Computed values

According to EAM (force field), Ti4CuAg (P4/mmm) has a volume of the conventional unit cell of 101.0 Å³, a number of formula units Z of 1 and a volume per atom of 16.83 Å³. According to PBEsol, 2H-CuScO2 (P63/mmc) has a volume of the conventional unit cell of 100.2 Å³ and a number of formula units Z of 2.